{"compound": "hexagonal aluminum diboride", "space_group": "P6/mmm, No. 191", "method": "PBEsol", "unit cell volume [Å³]": 25.39, "number of atoms in the cell": 3, "volume per atom [Å³]": 8.463}
{"compound": "rock-salt VC", "space_group": "Fm-3m", "method": "r2SCAN+rVV10", "unit cell volume (8 atoms) [Å³]": 70.88}
{"compound": "Ni2GaSi3", "space_group": "R3m", "method": "r2SCAN", "unit cell volume (hexagonal axes) [Å³]": 239.4, "number of formula units Z": 3}
{"compound": "monoclinic Ba3As4O", "space_group": "P21/c, No. 14", "method": "r2SCAN+rVV10", "unit cell volume [Å³]": 905.0, "number of atoms in the cell": 32, "volume per atom [Å³]": 28.28}
{"compound": "Cs2AgCuBr5Cl", "space_group": "I4mm", "method": "SevenNet-l3i5 (machine-learned potential)", "unit cell volume (20 atoms) [Å³]": 665.8}
{"compound": "rhombohedral TiBi2AlO6", "space_group": "R-3, No. 148", "method": "PET-OMAD-S (machine-learned potential)", "unit cell volume (hexagonal axes, 30 atoms) [Å³]": 342.7}
{"compound": "tetragonal Ti4N3", "space_group": "I4/mmm, No. 139", "method": "r2SCAN", "unit cell volume [Å³]": 150.5, "number of formula units Z": 2}
{"compound": "triclinic Ba2Au4Sn2SeS5Te2", "space_group": "P1, No. 1", "method": "PET-OMat-S+D3(BJ) (machine-learned potential)", "unit cell volume [Å³]": 452.1, "number of formula units Z": 1}
{"compound": "monoclinic Zn6TeSe5", "space_group": "C2, No. 5", "method": "SevenNet-l3i5 (machine-learned potential)", "unit cell volume [Å³]": 536.8, "number of formula units Z": 2}
{"compound": "trigonal CrVAs2", "space_group": "P-3m1, No. 164", "method": "PBEsol", "unit cell volume (Z = 1) [Å³]": 61.64, "volume per atom [Å³]": 15.41}
{"compound": "CoPd", "space_group": "R-3m", "method": "MEAM (force field)", "unit cell volume (hexagonal axes) [Å³]": 78.96, "number of formula units Z": 3}
{"compound": "tetragonal perovskite strontium hafnate", "method": "r2SCAN", "unit cell volume (Z = 4) [Å³]": 271.7}